{"formula": "monoclinic Co5Ru", "sg": "Cm, no. 8", "xc": "r²SCAN", "plasma frequency [eV]": 4.39, "v_F,rms [×10⁵ m/s]": 3.64, "ρ_0λ product [×10⁻¹⁶ Ω m²]": 11.4, "smallest principal plasma frequency [eV]": 2.87, "plasma frequency along the direction where it is highest [eV]": 5.48, "resistivity × MFP along the best axis [×10⁻¹⁶ Ω m²]": 7.73}
{"formula": "winstanleyite (TiTe3O8)", "case": "temperature: 300 K", "xc": "r²SCAN", "lattice thermal conductivity κ_L [W/(m K)]": 1.3, "lattice thermal conductivity κ_pure of isotopically pure material [W/(m K)]": 1.4, "phonon thermal conductivity for a grain size of 100 nm [W/(m K)]": 1.2, "phonon thermal diffusivity [mm²/s]": 0.57, "volumetric specific heat at constant volume [MJ/(m³ K)]": 2.28, "heat-capacity-weighted anharmonic phonon linewidth as a percentage of frequency": 6.4}
{"formula": "Rb2CaV2O7", "sg": "P21/c", "xc": "r²SCAN", "ΔE_hull [meV per atom]": 0.0, "cohesive energy per atom [eV/atom]": 5.47, "theoretical density [g/cm³]": 3.40}
{"formula": "Mg3N2", "sg": "R-3c", "xc": "r²SCAN", "remark": "without LO-TO splitting", "highest Γ-point phonon frequency [cm⁻¹]": 565}
{"formula": "orthorhombic Rb4Cd2PbSn", "sg": "Amm2, no. 38", "xc": "r2SCAN shifted to the HSE06 gap+SOC", "RI (long-wavelength limit)": 3.36, "electronic dielectric constant": 11.3, "refractive index at 589 nm": 3.72, "long-wavelength birefringence": 0.700, "Δn(589 nm)": 1.914, "lowest photon energy with direct absorption coefficient α_dir ≥ 1 μm⁻¹ [eV]": 0.74}
{"formula": "monoclinic PtMoS4", "sg": "C2/m, no. 12", "xc": "MACE-MPA-0 (machine-learned potential)", "remark": "doubtful: it includes the strain energy of another functional's geometry", "heat of formation [eV/atom]": -0.32}
{"formula": "hexagonal La2CoSb3", "sg": "P63/mmc, no. 194", "xc": "r2SCAN+rVV10", "theoretical density [g/cm³]": 7.03, "formation energy ΔE_cp relative to the most competing phases [meV per atom]": 325, "cohesive energy per atom [eV/atom]": 4.36, "Fermi-level density of states [per eV per atom]": 0.48}
{"formula": "SrPtAl4", "sg": "Cmcm", "xc": "r²SCAN", "bandwidth of hyperbolic dispersion [eV]": 0.00, "interband ε_2 averaged over 800–2500 nm": 41}
{"formula": "cubic Rb2AgRhF6", "sg": "Fm-3m, no. 225", "xc": "r²SCAN", "shear modulus [GPa]": 18.3, "elastic modulus [GPa]": 49.7, "Poisson coefficient": 0.35, "theoretical density [g/cm³]": 5.04, "bulk modulus of elasticity [GPa]": 57.1, "Ranganathan–Ostoja-Starzewski anisotropy index": 1.0}
{"formula": "monoclinic FeCoPd4Ni5", "sg": "Cm, no. 8", "case": "+3% equibiaxial strain in (001), other strain components zero", "xc": "BEEF-vdW", "net magnetization [μB per atom]": 0.85}
{"formula": "palmierite-type Ba3Nb2O8", "case": "neutral O vacancy (VO), at the O-rich extreme", "xc": "r²SCAN", "formation energy E_f [eV]": 5.76}
{"formula": "rhombohedral K3TaPo3Se", "sg": "R3m, no. 160", "xc": "HSE06", "calculated band gap [eV]": 1.61}
{"formula": "rhombohedral Pb4SnSTe4", "sg": "R-3m, no. 166", "xc": "r²SCAN", "remark": "without LO-TO splitting", "highest Γ-point phonon frequency [cm⁻¹]": 184}
{"formula": "monoclinic AgZn(SO4)2", "sg": "C2/m, no. 12", "xc": "HSE06", "maximum absolute local magnetic moment on Ag (atomic-sphere integration) [μB]": 0.55}
{"formula": "hexagonal Mg14SnSi", "sg": "P-6m2, no. 187", "xc": "r²SCAN", "V/N [Å³/atom]": 21.7}
{"formula": "(0001) hexagonal Y5Ge3O surface", "sg": "P63/mcm, no. 193", "case": "outermost layer Y3Ge3, subsurface Y2O", "xc": "r²SCAN", "E_vac − E_F [eV]": 4.04}